Calculations on aluminum hydride in Pnnm with DFT-r2SCAN yield a shortest Al–H bond length of 1.68 Å.
Calculations on Ru3OsSi4 in Im-3m with DFT-PBEsol yield a shear modulus of 123 GPa and a Young's modulus E of 323 GPa.
Calculations on a P-on-S substitution in silver thioarsenate in Pmn21 (4b site (0.23, 0.66, 0.58), under growth conditions most favorable to the defect) with r2SCAN with HSE06 band edges (remark: further charges may be stable) yield a formation energy at the VBM for charge state 0 of 2.59 eV and a formation energy at the VBM for charge state -1 of 3.58 eV.
With DFT-r2SCAN, we obtain for ZrV2Ru5B2 in P4/mbm a Fermi-level DOS projected onto Zr 4d orbitals (per eV per Zr atom) of 0.092, a Fermi-level DOS projected onto V 3d orbitals (per eV per V atom) of 0.45, a Fermi-level DOS projected onto Ru 4d orbitals (per eV per Ru atom) of 0.21 and a Fermi-level DOS projected onto B 2p orbitals (per eV per B atom) of 0.074.
Calculations on AlRhIrO6 in P-31c with DFT-r2SCAN yield a net magnetization of 0.32 μB/atom.
With DFT-r2SCAN, we obtain for Sr6CaHf(BO3)6 in R-3 a modulus of hydrostatic compression of 68.0 GPa.
With r2SCAN with HSE06 band edges, we obtain for a Nb-on-Zr substitution in zirconium silicate in I41/amd a ZPL for capture of a valence-band hole (initial charge state 0) of 3.85 eV, a lattice reorganization energy λ (h⁺ capture, initial q = 0) of 0.75 eV, a mean phonon energy E_ph for capture of a hole by the 0 charge state of 96 meV, a lower-bound Huang-Rhys factor for capture of a hole by the defect with charge 0 of 7.8, a classical barrier for nonradiative hole capture in charge state 0 of 3.20 eV and a PL band maximum ħω_max for radiative capture of a VBM hole in charge state 0 of 3.10 eV.
With r2SCAN+rVV10, we obtain for Cmcm Hf3AlN(001) on P4/nmm CaHI(001) a shortest interfacial contact distance of 3.05 Å and a dipole potential step across the interface of 0.53 eV.
Calculations on La2AgAl3 in P63/mmc with DFT-r2SCAN yield a principal EFG component V_zz at the Al site of 1.76 ×10²¹ V/m², an Al quadrupolar asymmetry parameter η_Q of 0.08, an absolute value of eQV_zz/h at the aluminum nucleus of 6.25 MHz and an Al NQR frequency ν_NQR (highest line) of 1.87 MHz.
With r2SCAN+rVV10 shifted to the HSE06 gap, we obtain for Li2Pu2Br7 in P-1 an index of refraction at 589 nm along a principal axis tilted 31° from a of 1.60, a principal refractive index at 589 nm (41° from b) of 1.72 and a principal refractive index at 589 nm (49° from b) of 1.76.
Calculations on Ni(VO)2(PO4)2 in P21/c with r2SCAN+U and HSE06 yield a wavenumber ν̃ of the most intense IR line of 798 cm⁻¹, an IR intensity of the most intense mode of 3524 km/mol, a sum of infrared (IR) band intensities of 17598 km/mol and a largest ω_LO among the polar modes of 1239 cm⁻¹.
With r2SCAN+U, we obtain for Sr2VO(AsO4)2 in Cc a Pugh's ductility index (B/G) of 2.05, a longitudinal speed of sound of 5.74 km/s, a shear-wave speed c_s of 3.12 km/s, an average sound velocity of 3.48 km/s, a θ_D of 441 K and a minimum phonon thermal conductivity of 1.2 W/m·K.
With DFT-HSE06, we obtain for a P-on-Te substitution (5-fold site) in Na2PtTe2 in Cmc21 (1 out of 12) (remark: doubtful: it includes the strain energy of another functional's geometry) a substitutional energy of 1.30 eV.
Calculations on MgCd2Zn2O5 in Cm with BEEF-vdW yield an electron effective mass of 0.14 m0.
Calculations on TaPt9Al2 in P4/mmm with DFT-r2SCAN yield a ρλ figure of merit along the worst transport axis of 22.4 ×10⁻¹⁶ Ω m².
Calculations on the (010) Ti2NbMo3 surface in Amm2 (6.5 Å thick film) with DFT-r2SCAN yield a mean nearest-neighbour (NN) spacing of 2.652 Å, a vertical distance between the film's topmost and bottommost nuclei of 4.386 Å and a shortest nearest-neighbor distance of 2.579 Å.